DFT results

Sc2AsSe (R3m)
functional: r²SCAN
atomic volume: 20.8 Å³/atom

Ga₂AlBP₄ (P3m1, no. 156)
functional: RPA@r2SCAN
E_form: -0.39 eV per atom

Ca-Ag-In compound CaAg₅In₇ (Imm2, no. 44)
functional: r²SCAN
reflectance at 450 nm: 73 %
reflectance at 550 nm: 74 %
reflectance at 633 nm: 75 %
reflectance at 650 nm: 76 %

HfTiGe₂O₈ (Imm2, no. 44), -0.75% equibiaxial strain in (001)
functional: r²SCAN
atomic volume: 10.3 Å³/atom

CaNiGeH (P4/nmm, no. 129)
functional: r²SCAN
hydrogen electric field gradient (Vzz): -0.09 ×10²¹ V/m²
EFG asymmetry parameter η at the H site: 0.00
modulus of the hydrogen nuclear quadrupole coupling e²Qq/h: 0.0060 MHz
highest H NQR frequency: 0.0045 MHz

InTe (indium(II) telluride) (P6̄m2, no. 187)
functional: r2SCAN+rVV10
E_form: -0.44 eV per atom
expt.: InTe (I4/mcm): formation enthalpy = -17.2 kcal/mol (298 K)

alpha-V2O5 (Pmmn), interstitial Li, in the growth that favours it most
functional: r2SCAN+rVV10 with HSE06 band edges
remark: further charges may be stable
charge-state +1 formation energy (EF at the VB maximum): -2.20 eV
charge-state 0 formation energy (EF at the VB maximum): 0.63 eV

Ag-Zn-Ga compound AgZnGa₂ (C2/c, no. 15)
functional: r²SCAN
unscreened Drude plasma frequency ħω_p: 6.94 eV
unscreened plasma energy (minimum over polarisation directions): 6.19 eV
position of the lowest plasmon resonance: 12.67 eV
−ε1/ε2 at 633 nm: 0.87
solar absorptance at zero transmittance: 22 %
visible light transmission (VLT) through a 10 nm film: 13 %

cadmium magnesium calcium selenide (Cd₂MgCaSe₄) (P2/m, no. 10)
functional: PBEsol
hole eff. mass (directional harmonic avg.): 0.427 m0
G_Hill: 30.33 GPa
Hill Young's modulus EH: 78.52 GPa
Poisson's ratio (Hill): 0.294
polycrystalline longitudinal sound velocity: 4.330 km/s

C₉H₂₀N₂O₄ (P2₁, no. 4)
functional: r2SCAN+rVV10
energy above the convex hull: 71 meV/atom
cohesion energy: 4.35 eV per atom
density: 1.33 g/cm^3

ordered MgSe₀.₅Te₀.₅ (R3m, no. 160)
functional: rMS-RPBEl
E_form: -1.07 eV per atom

Cu₃P₄S₃Br₃ (Pnma, no. 62), F replacing Br, defect on 8d at 0.2, 0.05, 0.84, atomic chemical potentials from the phases the material would decompose to
functional: r2SCAN with HSE06 band edges
formation energy ΔEf with the Fermi level at the center of the bandgap: 1.53 eV

Au₄GeP₁₀ (R3m, no. 160)
functional: HSE06
calculated Eg^SOC: 0.00 eV

Mg-Zn-Ga compound Mg₂Zn₂Ga (Immm, no. 71)
functional: r²SCAN
interband ε2 at 0.5 eV: 31
interband ε2 at 0.75 eV: 31
interband ε2 at 1 eV: 56
interband ε2 at 1.25 eV: 32
interband ε2 at 1.5 eV: 36
interband ε2 at 2 eV: 37

magnesium mercury sulfide (MgHg₂S₃) (Cmc2₁, no. 36), Al replacing Mg, growth conditions most conducive to defect formation
functional: r2SCAN+rVV10 with HSE06 band edges
charge-state +1 formation energy (EF at the VB maximum): -1.48 eV
charge-state 0 formation energy (EF at the VB maximum): 0.26 eV

an amorphous solid of 57.5% CaO, 27.7% Al2O3, 7.9% SiO2, 6.9% MgO by moles
functional: r2SCAN+rVV10
remark: a learned potential made the glass
cv (harmonic, 100 K): 0.286 J/(g K)
cv (harmonic, 150 K): 0.452 J/(g K)
cv (harmonic, 200 K): 0.583 J/(g K)
cv (harmonic, 250 K): 0.683 J/(g K)
cv (harmonic, 300 K): 0.759 J/(g K)
cv (harmonic, 400 K): 0.862 J/(g K)